Calculated properties

Q: What does Boltzmann equation in r2SCAN+U give for B2MgO6Ti [#148] (temperature: 300)?
A: The average lattice thermal conductivity at 300 K from the Boltzmann transport equation with r2SCAN+U is 13.65 W/(m K), the lowest directional κL at 300 K (r2SCAN+U, phonon BTE) is 10.22 W/(m K), the ratio of maximum to minimum directional lattice thermal conductivity at 300 K from the Boltzmann transport equation with r2SCAN+U is 1.50, the r2SCAN+U BTE mode-averaged phonon linewidth normalized by frequency at 300 K is 0.95 % and the relative contribution of phonon coherences to the lattice thermal conductivity at 300 K (BTE, r2SCAN+U) is 2.47 %.

Task: estimate the MACE-MPA-0 (machine-learned potential) result for C2NV3 [#71] ((001) biaxial strain, ε = +1%).
Answer: lowest zone-center optical phonon frequency (negative if imaginary) 108.2 cm^-1